DFT results

When NaLi2NpBr8 [P-1] is calculated with r²SCAN+rVV10, the valence-band separation E_v1 − E_v2 within the VBM spin channel is 0.00 eV.